[BLYP] rhombohedral PdAuCu₂ [R3m]: conventional cell volume (hexagonal axes) = 184.7 Å³, number of formula units Z = 3, volume per atom = 15.39 Å³
[MACE-MPA-0 (machine-learned potential)] orthorhombic Sr₄NiCo₃ [Pmm2]: cell volume V (Z = 1) = 214.4 Å³, volume per atom = 26.80 Å³